DFT results

tetragonal Cs2PtH4 (P42/mnm, #136), holes in the valence band
functional: r²SCAN with spin–orbit coupling
remark: The holes are so heavy that they may hop rather than move in bands, which the calculation assumes
Seebeck coefficient (1e+18 cm⁻³ doping, 900 K): 823 μV K⁻¹
Seebeck coefficient (1e+19 cm⁻³ doping, 900 K): 625 μV K⁻¹
Seebeck coefficient (1e+20 cm⁻³ doping, 900 K): 426 μV K⁻¹
Seebeck coefficient (1e+21 cm⁻³ doping, 900 K): 223 μV K⁻¹

cubic Li4FeH6 (Im-3m, #229)
functional: DFT-r2SCAN
me* (DOS): 2.0 m_0
conduction band effective density of states Nc at 300 K: 7.1e+19 per cm³
splitting between the lowest and second-lowest conduction bands: 0.00 eV
hole effective mass mh*: 14 m_0
hole density-of-states effective mass: 20 m_0
effective DOS Nv (T = 300 K): 2.3e+21 per cm³

trigonal SrMg5Bi4 (P-3m1, #164)
functional: r²SCAN+rVV10
Sr RMS displacement per axis at 0 K: 0.046 Å
Mg RMS displacement per axis at 0 K: 0.066 Å
Bi RMS displacement per axis at 0 K: 0.038 Å

cubic Sr2N (Fd-3m, #227)
functional: r²SCAN+rVV10
elastic tensor component C11: 49.7 GPa
elastic tensor component C12: 28.0 GPa
elastic tensor component C44: 25.8 GPa

HfTiPd2Sn2 (Pm)
functional: DFT-r2SCAN
me* (DOS): 1.7 m_0
conduction band effective density of states Nc at 300 K: 5.6e+19 per cm³
splitting between the lowest and second-lowest conduction bands: 0.00 eV
hole effective mass mh*: 0.95 m_0
hole density-of-states effective mass: 3.1 m_0
effective DOS Nv (T = 300 K): 1.4e+20 per cm³

NaAg3HfS4 (P-43m), +2.25% shear strain between [001] and [110]
functional: DFT-HSE06
calculated direct band gap: 2.935 eV

SrNbAsO6 (P312)
functional: DFT-r2SCAN
B/G ratio: 2.29
vl: 6.02 km/s
transverse speed of sound: 3.16 km/s
mean sound speed: 3.53 km/s
Debye temperature (ΘD): 442 K
minimum lattice contribution to the thermal conductivity: 1.2 W/(m·K)

monoclinic K3YAs2S8 (C2/c, #15)
functional: r²SCAN+rVV10
average volume of potassium atoms by Bader partitioning: 21.5 Å3
average volume of yttrium atoms by Bader partitioning: 14.7 Å3
average volume of arsenic atoms by Bader partitioning: 13.9 Å3
average volume of sulfur atoms by Bader partitioning: 32.6 Å3